With r2SCAN+rVV10, we obtain for tetragonal InGaSb₂ (112) [zincblende (110)]/cubic InAs (110), fit 2 (remark: not checked against measurements) a valence offset (film less substrate) of 0.67 eV and a conduction offset (film less substrate) of 0.49 eV.

With HISS, we obtain for Fe₃CuBi₂Sb₂Te₄ [Pm] (SL with (m, n) = (1, 1)) (remark: not the ground state) a largest spin moment on one atom of 2.909 μB.

With DFT (PBEsol), we obtain for Mo₃N [P6₃22] (using the Ti₃N cell parameters) a lowest optical phonon at the zone centre (negative if imaginary) of 115.0 cm⁻¹.

With r2SCAN+rVV10, we obtain for P21/m TiS3(10-1) on P21/m ZrSe3(001) a work of separation of 0.30 J/m², a shortest distance across of 3.36 Å and an interface dipole of 0.12 eV.

With r2SCAN+rVV10, we obtain for NiPdTaTe₃ [P2₁/m] (remark: metallic, and in good metals electrons carry most of the heat) a bulk over shear modulus of 2.05, a longitudinal sound speed of 2.66 km/s, a transverse sound speed of 1.45 km/s, a mean sound speed of 1.61 km/s, a Debye temperature of 167 K and a minimum lattice thermal conductivity of 0.37 W/(m K).

With DFT (PBEsol), we obtain for La₄Pt₃O₈ [I4/mmm] (using the La₄Ni₃O₈ cell parameters) a lowest optical phonon at the zone centre (negative if imaginary) of -148.2 cm⁻¹.

With r2SCAN+rVV10, we obtain for Na₃YBr₆ [P2₁/c] a mean Bader basin volume (Na) of 10.0 Å³, a mean Bader basin volume (Y) of 14.6 Å³ and a mean Bader basin volume (Br) of 40.3 Å³.

With r2SCAN meta-GGA, we obtain for Pb3ZnSe2Te2 [Pmm2] a mean electron mass of 0.22 electron masses.

Calculations on Hf₄Ir₃Pd [Pm] with r2SCAN meta-GGA yield an interband ε2 (3 eV) of 18 and an interband ε2 (5 eV) of 14.

With r2SCAN+U, we obtain for Mg₂MnAl₂V₃O₂(PO₄)₄(OH)F [Pm] (remark: the magnetic order is undecided) a largest atomic moment of 3.89 μB, a magnetisation of 0.00 T and a lead of parallel spins over the best other order of -93.9 meV per magnetic atom.

Calculations on vanadium on the Zr site in perovskite BaZrS₃ [Pnma] with r2SCAN+rVV10 with HSE06 band edges yield a transition level above valence band (+1/0) of 0.86 eV, a transition level below conduction band (+1/0) of 0.95 eV, a transition level above valence band (0/-1) of 0.99 eV, a transition level below conduction band (0/-1) of 0.82 eV, a transition level above valence band (-1/-2) of 1.50 eV and a transition level below conduction band (-1/-2) of 0.31 eV.

With HSE06 hybrid DFT, we obtain for InCrCl3 [Pm-3m] a sizes of the largest moments within atomic spheres (Cr) of 3.57 μB.

Calculations on CmSiO₄ [I4₁/amd] with r2SCAN meta-GGA yield a mean Bader basin volume (Cm) of 15.1 Å³, a mean Bader basin volume (Si) of 2.8 Å³ and a mean Bader basin volume (O) of 14.7 Å³.

With r2SCAN meta-GGA, we obtain for BiGeTeO₆ [P3̄1c] a shear modulus of 59.8 GPa, a Young's modulus of 158 GPa, a Poisson ratio of 0.32, a density of 7.07 g/cm³, a hydrostatic bulk modulus of 139 GPa and a universal anisotropy index of 0.67.

Calculations on a neutral C monovacancy in Ti₂NbCN₂ [I4/mmm] (pure-element reservoirs, 30-atom supercell) with OFR2 (remark: doubtful: it includes the strain energy of another functional's geometry) yield a defect formation energy of 0.75 eV.

Calculations on Rb₂TlInF₆ [Fm3̄m] with r2SCAN meta-GGA yield an electrons per atom (filled shells, Rb 4p) of 6.0, a band centre from the valence band top (filled shells, Rb 4p) of -9.79 eV, an electrons per atom (filled shells, Tl 6s) of 1.8, a band centre from the valence band top (filled shells, Tl 6s) of -2.05 eV, an electrons per atom (filled shells, Tl 6p) of 0.4 and a band centre from the valence band top (filled shells, Tl 6p) of -3.79 eV.

Calculations on Ag₂BeSiS₄ [I4̄] with HSE06 hybrid DFT yield an energy of formation of -0.66 eV per atom.

Calculations on Li2Sc2NpS6 [C2/m] with r2SCAN shifted to the HSE06 gap yield a refractive index at long wavelengths of 2.38, an electronic permittivity of 5.64, a refractive index at 589 nm of 2.51, a birefringence at long wavelengths of 0.199, a birefringence at 589 nm of 0.248 and a Abbe number of 13.

With r2SCAN+U, we obtain for CoO [R-3m] (at 600 K) a median free path (heat carriers) of 8.6 nm, a median speed (heat carriers) of 3.4 km/s and a median lifetime (heat carriers) of 2.6 ps.

With r2SCAN meta-GGA, we obtain for Y₂Pd₃Pt₃ [Pmmm] a states at Fermi level with spin-orbit coupling of 0.57 per eV per atom.

With r2SCAN+rVV10, we obtain for hexagonal MoTe₂ (0001) with a palmierite-type Sr₃V₂O₈ (0001) overlayer a work of separation of 0.321 J/m², a shortest distance across of 3.43 Å and an interface dipole of -0.460 eV.

With r2SCAN with HSE06 band edges, we obtain for Al on the Ge site in SnGe₃O₈ [Immm] (crystallographic site 4f, (x, y, z) = (0.25, 0.5, 0)) (remark: further charges may be stable) a unpaired electrons (charge 0) of 1 and a unpaired electrons (charge -1) of 0.00.

With r2SCAN+rVV10, we obtain for Rb₂HfBr₂F₄ [I4/mmm] an electron density of states mass of 17 m_e, an effective density of conduction states at 300 K of 1.8e+21 per cm³, a distance to the next conduction band of 0.00 eV, a hole mass of 1.9 m_e, a hole density of states mass of 14 m_e and an effective density of valence states at 300 K of 1.3e+21 per cm³.

Calculations on Sc₂NiAuC [P4/mmm] with r2SCAN meta-GGA yield a bulk modulus of 140 GPa.